Computed values

BaSc2(TeO3)4 (space group P-1)
functional: r²SCANh
volume of the conventional unit cell (19 atoms): 321.1 Å³
volume per atom: 16.90 Å³

SrO₂ (strontium peroxide) (space group I4/mmm)
functional: WC
unit cell volume: 82.78 Å³
number of formula units Z: 2

Sr₂Ge (distrontium germanide) (space group P4₂/mnm)
functional: DFT-PBE
volume of the unit cell: 262.0 Å³
number of atoms in the cell: 6
volume per atom: 43.67 Å³

Ag₄FeSc₅ (space group P4/mmm)
functional: hybrid DFT (HSE06)
cell volume (Z = 1): 190.9 Å³

gallium-I
functional: DFT-PBEsol
unit cell volume: 155.2 Å³
number of atoms in the cell: 8
volume per atom: 19.39 Å³

rhombohedral cuprous ferrite
functional: r²SCAN+U+rVV10
cell volume V (hexagonal axes): 135.7 Å³
number of formula units Z: 3

Ag₃BaCd₂ (space group P6/mmm)
functional: DFT (r2SCAN)
volume of the conventional unit cell (6 atoms): 144.7 Å³

RuY₃ (space group Pnma)
functional: DFT (r2SCAN)
volume of the unit cell (16 atoms): 429.8 Å³

CdNa₂Se₂ (space group P3m1)
functional: SOGGA
cell volume V (Z = 1): 121.4 Å³
volume per atom: 24.27 Å³

Ir7Rh (space group Fm-3m)
functional: OFR2
volume of the unit cell: 450.1 Å³
number of atoms in the cell: 32

CuS₂Y (space group Cm)
functional: HSE12
volume of the unit cell: 165.0 Å³
number of formula units Z: 2
volume per atom: 20.62 Å³

LaSBr (lanthanum sulfide bromide) (space group P2₁/c)
functional: r²SCAN+D4
unit cell volume (12 atoms): 356.4 Å³

Hf5TaNbC3 (space group P3m1)
functional: MACE-MPA-0 (machine-learned potential)
volume of the unit cell: 164.7 Å³
number of atoms in the cell: 10

B20 NiSi (space group P213)
functional: DFT (LDA)
unit cell volume (8 atoms): 87.34 Å³

MnNbO₆Sr₂ (space group I4/mmm)
functional: DFT (r2SCAN)
unit cell volume: 251.0 Å³
number of atoms in the cell: 20

BiLaO₆Sc₂ (space group R32)
functional: SevenNet-0 (machine-learned potential)
unit cell volume (hexagonal axes, Z = 3): 406.8 Å³
volume per atom: 13.56 Å³

Ti₃O₅ (trititanium pentoxide) (space group C2/m)
functional: DFT (r2SCAN)
volume of the conventional unit cell (Z = 2): 170.2 Å³

zircon-type lutetium orthovanadate (space group I4₁/amd)
functional: hybrid DFT (HSE06)
cell volume: 309.4 Å³
number of atoms in the cell: 24
volume per atom: 12.89 Å³

CuAu-I AlAs₂Ga
functional: PBE+D3(BJ)
unit cell volume: 91.41 Å³
number of formula units Z: 1
volume per atom: 22.85 Å³

FeSbO₄ (iron antimonate) (space group I4₁md)
functional: DFT (r2SCAN)
unit-cell volume: 265.0 Å³
number of formula units Z: 4

bcc tantalum
functional: DFT (r2SCAN)
cell volume V: 36.34 Å³
number of atoms in the cell: 2

GeSi₂Sn (space group P4̄m2)
functional: MS2
conventional cell volume: 96.51 Å³
number of atoms in the cell: 4

Fe₁₀Ni₇O₂₄ (space group C2/m)
functional: r²SCAN+U
unit cell volume (Z = 2): 854.4 Å³
volume per atom: 10.42 Å³

Ru7Co (space group P-6m2)
functional: DFT-PBEsol
volume of the conventional unit cell: 103.9 Å³
number of atoms in the cell: 8
volume per atom: 12.98 Å³